Computed values

crystal	space group	functional	result
VP2O7	P21/m	GGA-PBE	unit cell volume 208.6 Å³; number of atoms in the cell 20
Y4AgGa3	Imma	r²SCAN	unit cell volume (32 atoms) 773.1 Å³
Ti3GeN2	R3m	r²SCAN	unit cell volume (hexagonal axes, 18 atoms) 209.0 Å³
T-yttrium tantalate	I41/a	r²SCAN	unit cell volume 296.2 Å³; number of formula units Z 4